Simulation summary

Pt₄RhV₃ [Amm2, no. 38] by MACE-MPA-0 (machine-learned potential) → unit cell volume (Z = 2) 231.0 Å³, volume per atom 14.44 Å³
Co₃YB₂ [P6/mmm, no. 191] by MACE-MPA-0 (machine-learned potential) → unit cell volume 65.03 Å³, number of atoms in the cell 6
Ta4AlC3 [P63/mmc] by r2SCAN meta-GGA → unit cell volume 203.2 Å³, number of atoms in the cell 16
CsSCN [Pnma, no. 62] by HSEsol → unit cell volume 413.0 Å³, number of atoms in the cell 16, volume per atom 25.81 Å³
Ti₂ZrWN₄ [Pmm2, no. 25] by r2SCAN meta-GGA → unit cell volume 81.88 Å³, number of formula units Z 1
NbLaS₄ [I4̄m2, no. 119] by DFT (PBEsol) → unit cell volume (12 atoms) 329.1 Å³
NiVEuAs₂ [I4̄m2, no. 119] by MACE-MPA-0 (machine-learned potential) (remark: doubtful: it relaxed to a cell whose proportions differ from the given one's by over 8%) → unit cell volume (Z = 2) 189.0 Å³, volume per atom 18.90 Å³
CdHgBeTe₃ [Imm2, no. 44] by r2SCAN meta-GGA → unit cell volume (Z = 2) 368.8 Å³
rhombohedral perovskite AlBiO₃ by MACE-MPA-0 (machine-learned potential) → unit cell volume (hexagonal axes) 348.5 Å³, number of atoms in the cell 30
AlKS₂ [P4̄m2, no. 115] by GAM → unit cell volume 105.7 Å³, number of atoms in the cell 4, volume per atom 26.42 Å³
LaPd2P2 [I4/mmm] by optB86b-vdW → unit cell volume 175.1 Å³, number of atoms in the cell 10, volume per atom 17.51 Å³
SnGeSi₄ [Imm2, no. 44] by PET-MAD-S 1.6 (machine-learned potential) → unit cell volume 273.7 Å³, number of formula units Z 2, volume per atom 22.80 Å³